Simulation summary

PBEsol, at 300 K with vibrations, on the crystal relaxed again in that run on GdFeO₃ perovskite finished: cell volume = 226.6 Å³, number of formula units Z = 4, volume per atom = 11.33 Å³
r2SCAN+U run on Be15FeO16 (Cm) finished: cell volume (64 atoms) = 460.8 Å³
r2SCAN run on TaMo3N6 (P63/mcm) finished: cell volume (Z = 4) = 404.8 Å³
r2SCAN run on K₇BaHfNb₇O₂₄ (R3m, No. 160) finished: cell volume (hexagonal axes, Z = 3) = 1589 Å³, volume per atom = 13.24 Å³
PBE+D3(BJ) run on In₆SbAs₂P₃ (P31m, No. 157) finished: cell volume = 333.8 Å³, number of atoms in the cell = 12
LDA run on α-PbO2-type SnO2 (Pbcn) finished: cell volume = 137.9 Å³, number of atoms in the cell = 12, volume per atom = 11.49 Å³
r2SCAN+D3(BJ) run on Hf₂Sn₃S₉Se (Cm, No. 8) finished: cell volume = 693.6 Å³, number of atoms in the cell = 30
LDA run on ε-InSe finished: cell volume = 220.4 Å³, number of formula units Z = 4
rev-vdW-DF2 run on BaSrLaNbO6 (Cm) finished: cell volume = 312.5 Å³, number of atoms in the cell = 20, volume per atom = 15.62 Å³
r2SCAN run on Ca₂Ti₂SnO₈ (C2/m, No. 12) finished: cell volume = 335.1 Å³, number of atoms in the cell = 26
PET-OMat-S (machine-learned potential) run on ZnYAl₄ (P3̄m1, No. 164) finished: cell volume = 229.0 Å³, number of formula units Z = 2, volume per atom = 19.08 Å³
r2SCAN run on Cs₄Na₂AsP (P6̄m2, No. 187) finished: cell volume = 319.2 Å³, number of formula units Z = 1
PBEsol run on MoRh₃ (P6̄m2, No. 187) finished: cell volume (4 atoms) = 55.71 Å³, volume per atom = 13.93 Å³
r2SCAN+rVV10 run on Ba₆IrO₂ (C2/m, No. 12) finished: cell volume = 776.7 Å³, number of formula units Z = 2
MACE-MPA-0 (machine-learned potential) run on InNaO (P-42m) finished: cell volume (12 atoms) = 261.2 Å³
r2SCAN run on MgTiZn (P4/nmm, No. 129) finished: cell volume = 104.9 Å³, number of formula units Z = 2, volume per atom = 17.49 Å³
rVV10 run on ZrNb₂Te₆ (P3̄1m, No. 162) finished: cell volume = 259.5 Å³, number of formula units Z = 1
r2SCAN+rVV10 run on La₃AlC (Pm3̄m, No. 221) finished: cell volume (Z = 1) = 140.6 Å³
PET-OMat-S+D3(BJ) (machine-learned potential) run on CdHgBe2S4 (P3m1) finished: cell volume = 153.8 Å³, number of formula units Z = 1, volume per atom = 19.23 Å³
PW91 run on fluorite TiO₂ (Fm3̄m, No. 225) finished: cell volume (Z = 4) = 112.7 Å³
r2SCAN run on Gd₆FeBi₂ (P6̄2m, No. 189) finished: cell volume (9 atoms) = 261.7 Å³
PBEsol+D3 run on Ca2AuGa (Fm-3m) finished: cell volume (Z = 4) = 363.6 Å³, volume per atom = 22.72 Å³
SevenNet-l3i5 (machine-learned potential) run on Pt₂CuAl (I4̄m2, No. 119) finished: cell volume (Z = 2) = 115.3 Å³
PET-OMat-S+D3(BJ) (machine-learned potential) run on LiTiRuP (F4̄3m, No. 216) finished: cell volume (16 atoms) = 196.0 Å³, volume per atom = 12.25 Å³